First-principles data

compound, space group, functional, result
CsNaSeF6, "P312, #149", r2SCAN shifted to the HSE06 gap, zero-frequency electronic refractive index 1.52; electronic part of the relative permittivity (εel) 2.33; n at 589 nm 1.55; birefringence in the long-wavelength limit 0.001; Δn at 589 nm 0.000; Abbe coefficient 32
Ge4SiS6, "Cc, #9", r2SCAN+rVV10 shifted to the HSE06 gap, zero-frequency electronic refractive index 2.78; electronic part of the relative permittivity (εel) 7.71; n at 589 nm 3.14; birefringence in the long-wavelength limit 0.136; Δn at 589 nm 0.146; direct absorption onset at α = 1 μm⁻¹ 2.37 eV
C20H14O10Zn, P-1, r2SCAN+rVV10 shifted to the HSE06 gap, zero-frequency electronic refractive index 1.87; electronic part of the relative permittivity (εel) 3.51; n at 589 nm 1.96; birefringence in the long-wavelength limit 0.606; Δn at 589 nm 0.751; Abbe coefficient 11
LiZrIrGe, F-43m, r2SCAN shifted to the HSE06 gap, zero-frequency electronic refractive index 3.83; electronic part of the relative permittivity (εel) 14.7; n at 589 nm 4.43; direct absorption onset at α = 1 μm⁻¹ 2.72 eV; calculated absorption edge offset above Eg 0.45 eV; direct absorption onset at α = 10 μm⁻¹ 2.82 eV
CrPSe2S2, C2/m, r2SCAN+rVV10 shifted to the HSE06 gap, zero-frequency electronic refractive index 2.81; electronic part of the relative permittivity (εel) 7.88; n at 589 nm 3.34; birefringence in the long-wavelength limit 0.409; Δn at 589 nm 0.776; direct absorption onset at α = 1 μm⁻¹ 1.97 eV
C2H5N4O3PZn, "C2/c, #15", r2SCAN+rVV10 shifted to the HSE06 gap, zero-frequency electronic refractive index 1.67; electronic part of the relative permittivity (εel) 2.79; n at 589 nm 1.70; birefringence in the long-wavelength limit 0.339; Δn at 589 nm 0.367; Abbe coefficient 39
KPr(CO3)2, "C2/c, #15", r2SCAN shifted to the HSE06 gap, zero-frequency electronic refractive index 1.63; electronic part of the relative permittivity (εel) 2.67; n at 589 nm 1.65; birefringence in the long-wavelength limit 0.126; Δn at 589 nm 0.132; Abbe coefficient 57
Sr5Fe4MoO15, C2/m, r2SCAN+U shifted to the HSE06 gap, zero-frequency electronic refractive index 3.29; electronic part of the relative permittivity (εel) 10.8; n at 589 nm 1.97; birefringence in the long-wavelength limit 0.734; Δn at 589 nm 0.355; direct absorption onset at α = 1 μm⁻¹ 0.74 eV